Simulation summary

Pd6AuPt (#123); PBEsol+DMFT; Sommerfeld constant 33.736 mJ/(mol K²)
LaFe5As3 (#63); r2SCAN; convex hull distance ΔE_hull 60 meV per atom; cohesive energy 4.39 eV per atom; total DOS at the Fermi energy 0.45 per eV per atom; γ_bare 9.63 mJ/(mol K²); crystal density 7.37 g/cm³
TiVP2 (#164); r2SCAN; convex hull distance ΔE_hull 46 meV per atom; cohesive energy 5.10 eV per atom; total DOS at the Fermi energy 0.55 per eV per atom; γ_bare 5.16 mJ/(mol K²); crystal density 4.41 g/cm³
Y2Fe2B2CN (#99); r2SCAN; convex hull distance ΔE_hull 60 meV per atom; cohesive energy 6.04 eV per atom; total DOS at the Fermi energy 0.26 per eV per atom; γ_bare 4.88 mJ/(mol K²); crystal density 5.81 g/cm³
Co2GaGe (#123); r2SCAN; convex hull distance ΔE_hull 90 meV per atom; cohesive energy 4.10 eV per atom; total DOS at the Fermi energy 0.30 per eV per atom; γ_bare 2.84 mJ/(mol K²); crystal density 9.14 g/cm³
YbAmO4 (#166); r2SCAN; cohesive energy 5.63 eV per atom; total DOS at the Fermi energy 0.28 per eV per atom; γ_bare 3.90 mJ/(mol K²); crystal density 10.78 g/cm³; SOC-corrected formation energy -3.124 eV per atom
HfNb2Pd (P4mm); r2SCAN; convex hull distance ΔE_hull 103 meV per atom; cohesive energy 6.07 eV per atom; total DOS at the Fermi energy 0.77 per eV per atom; γ_bare 7.24 mJ/(mol K²); crystal density 10.82 g/cm³; SOC-corrected formation energy -0.241 eV per atom
CaSb2 (calcium diantimonide) (#63); PBEsol; lowest optical phonon frequency at Γ (imaginary shown as negative) 43.38 cm⁻¹; mean linear expansion coefficient α at 300 K 21.93 ppm/K; Grüneisen γ(300 K) 2.009; Cp(300 K) 76.29 J/(mol K); third-law entropy at 298.15 K 131.37 J/(mol K)
BaLa2O4 (#227); r2SCAN; heat capacity at 50 K and constant volume 37.8 J/(mol K); heat capacity at 100 K and constant volume 85.4 J/(mol K); heat capacity at 200 K and constant volume 135.8 J/(mol K); heat capacity at 298 K and constant volume 154.7 J/(mol K); heat capacity at 600 K and constant volume 169.4 J/(mol K); heat capacity at 1000 K and constant volume 172.9 J/(mol K)
ScAg4Sn (P6/mmm); r2SCAN; convex hull distance ΔE_hull 105 meV per atom; cohesive energy 3.27 eV per atom; total DOS at the Fermi energy 0.33 per eV per atom; γ_bare 4.62 mJ/(mol K²); crystal density 8.50 g/cm³; SOC-corrected formation energy -0.145 eV per atom
Ca3Ga2Ge2 (C2/m); r2SCAN; convex hull distance ΔE_hull 57 meV per atom; cohesive energy 3.46 eV per atom; total DOS at the Fermi energy 0.29 per eV per atom; γ_bare 4.83 mJ/(mol K²); crystal density 3.99 g/cm³
KCdSb (#129); PBEsol; lowest optical phonon frequency at Γ (imaginary shown as negative) 36.37 cm⁻¹; mean linear expansion coefficient α at 300 K 24.06 ppm/K; α⊥c(300 K) 22.61 ppm/K; c-axis coefficient of thermal expansion (CTE) at 300 K 26.96 ppm/K; Grüneisen γ(300 K) 1.370; Cp(300 K) 75.60 J/(mol K)